Compound & Case & Method & Remark & Highest stable charge state [e] \\
\hline
m-hafnia & pair made of a Ca-for-Hf substitution and a Nb-for-Hf substitution & HSE06 & the host may rearrange around Ca_Hf–Nb_Hf(+1); shallow levels aren't counted & 1 \\